Computed values

According to r2SCAN meta-GGA, orthorhombic ScMg2 in Cmcm, no. 63 has a Drude plasma energy ħΩ_p of 4.02 eV, a √⟨v_F²⟩ of 4.27 ×10⁵ m/s, a resistivity–mean free path product (ρλ) of 14.5 ×10⁻¹⁶ Ω m², a lowest plasma frequency ω_p of 3.88 eV, a largest principal value of ω_p of 4.15 eV and a ρλ product along the best axis of 12.6 ×10⁻¹⁶ Ω m².
At the r2SCAN meta-GGA level, monoclinic Zr7P4 in C2/m, no. 12 shows an elastic modulus c46 of 4.9 GPa.
According to r2SCAN+rVV10, C15H14O2 in P-1 has a number of electrons in occupied 2p states per C atom of 2.8, a mean energy of the filled carbon 2p states measured from the valence band edge of -4.76 eV, a number of electrons in occupied 1s states per H atom of 0.7, a mean energy of the filled hydrogen 1s states measured from the valence band edge of -5.42 eV, a number of electrons in occupied 2p states per O atom of 4.6 and a mean energy of the filled oxygen 2p states measured from the valence band edge of -4.24 eV.
At the r2SCAN with HSE06 band edges level, a V_Ti center in monoclinic Zr5Ti7O24 in Pc, no. 7 (position 2a, x/a = 0.35, y/b = 0.08, z/c = 0.75) shows a charge-state transition level (4+/3+) referenced to the VBM of 0.58 eV, a charge-state transition level (4+/3+) under the CBM of 4.26 eV, a charge-state transition level (+/0) referenced to the VBM of 1.53 eV, a charge-state transition level (+/0) under the CBM of 3.31 eV, a charge-state transition level (0/4-) referenced to the VBM of 1.84 eV and a charge-state transition level (0/4-) under the CBM of 2.99 eV.
At the r2SCAN+rVV10 level, tetragonal AgCuCdSiTe4 in I-4, no. 82 shows a shear elastic modulus of 18 GPa and a Young's modulus E of 49 GPa.
At the r2SCAN+rVV10 and HSE06 level, tolbachite (CuCl2) in C2/m shows a static k value of 5.9. Experiment gives it a static permittivity of 10 (at 3 MHz).
According to a dielectric-dependent hybrid + SOC, the CaZrO3/KxAg1−xTaO3 (x = 0.5) interface, (001) orientation, at the in-plane lattice constant of KTaO3 (remark: this method failed a lab check: barrier for electrons) has an electron barrier from CaZrO3 into K0.5Ag0.5TaO3 of -2.017 eV.
According to r2SCAN meta-GGA, rhombohedral Y2NS in R3m, no. 160 has a S quadrupolar coupling constant C_Q (absolute value) of 3.38 MHz and a highest zero-field quadrupole resonance frequency of the S nuclei of 1.69 MHz.
According to r2SCAN with HSE06 band edges, a Sn_i center in orthorhombic strontium tin oxide in Pnma, no. 62 (at the chemical potential limit most favorable to the defect) (remark: further charges may be stable) has an E_f(q = +4, E_F = E_VBM) of -3.50 eV, an E_f(q = +1, E_F = E_VBM) of 4.35 eV and an E_f(q = 0, E_F = E_VBM) of 7.87 eV.
According to r2SCAN meta-GGA, monoclinic Na3Sr2SbO6 in C2/m, no. 12 has a formation enthalpy of -2.20 eV per atom.
According to r2SCAN meta-GGA, D022 NbPd3 has a vibrational free energy at 50 K of 27 meV per atom, a vibrational free energy at 100 K of 24 meV per atom, a vibrational free energy at 200 K of 4 meV per atom, a vibrational free energy at 298 K of -26 meV per atom, a vibrational free energy at 600 K of -164 meV per atom and a vibrational free energy at 1000 K of -407 meV per atom.
According to r2SCAN shifted to the HSE06 gap, triclinic AgH3C5O3S in P-1, no. 2 has a n(0) of 1.90, an electronic dielectric constant of 3.60, a real part of the complex refractive index at 589 nm of 1.97, a long-wavelength birefringence of 0.334, a birefringence at 589 nm of 0.408 and a ν_d of 16.
According to r2SCAN meta-GGA, the (111) surface of cubic K2GeH6 in Fm-3m, no. 225 has a surface formation energy of 0.16 J/m^2.
At the r2SCAN+rVV10 level, Cs2CoS2 in Ibam shows a B_0 of 26 GPa.
At the r2SCAN + SOC level, free carriers (electrons) in cubic Sr3B2N4 in Pm-3m, no. 221 shows a thermopower at 600 K for a doping level of 1e+18 cm⁻³ of -465 uV/K, a thermopower at 600 K for a doping level of 1e+19 cm⁻³ of -270 uV/K and a thermopower at 600 K for a doping level of 1e+20 cm⁻³ of -104 uV/K.
At the r2SCAN meta-GGA level, tetragonal CaCu4Al2 in I4/mmm, no. 139 shows a number of electrons in occupied 3d states per Cu atom of 9.8, an E_F-referenced center of mass of the occupied Cu 3d partial DOS of -3.34 eV, a number of electrons in occupied 3p states per Al atom of 2.9 and an E_F-referenced center of mass of the occupied Al 3p partial DOS of -3.53 eV.
According to r2SCAN meta-GGA, hexagonal Sr5Ir3O12 in P-62m, no. 189 has an unsigned on-site spin magnetic moment (Ir, w/ SOC) of 0.65 Bohr magnetons and a total spin magnetization with SOC of 1.51 μB per formula unit.
According to r2SCAN meta-GGA, rhombohedral TiNbMo3 in R3m, no. 160 has a calculated band-gap energy of 0.00 eV.
According to PET-MAD-S 1.6 (machine-learned potential), tetragonal YOsGe3 in I4mm, no. 107 (remark: without LO-TO splitting) has a highest optical phonon frequency at Γ of 289 cm-1.
At the r2SCAN meta-GGA level, orthorhombic LaCoS3 in Pnma, no. 62 shows an energy above the convex hull of 71 meV per atom, a cohesive energy of 4.95 eV per atom and a calculated density of 5.25 g/cm³.
According to r2SCAN+rVV10, Fr2CuBrCl6 in I4/mmm has a formation enthalpy of -1.28 eV per atom.
According to HSE06 hybrid DFT, orthorhombic Ca2PF in Pnma, no. 62 has a mean atomic volume of 21.0 Å3/atom.
At the r2SCAN meta-GGA level, Ru5ZnAl6 in Immm shows a shear elastic modulus of 113 GPa, a Young's modulus E of 284 GPa, a negative ratio of transverse to axial strain of 0.26, a calculated density of 7.57 g/cm³, a bulk modulus under hydrostatic loading of 197 GPa and a universal elastic anisotropy (A_U) of 0.13.
At the r2SCAN meta-GGA level, monoclinic Mg8PtGe2 in C2/m, no. 12 shows an elastic modulus c11 of 90.1 GPa, an elastic modulus c12 of 37.1 GPa, an elastic modulus c13 of 29.2 GPa, an elastic modulus c22 of 99.5 GPa, an elastic modulus c23 of 38.8 GPa and an elastic modulus c33 of 104 GPa.